{"compound": "Mo₃Mn₄P₄", "space_group": "#38", "method": "r²SCAN", "volume of the conventional unit cell (22 atoms) [Å³]": 304.9}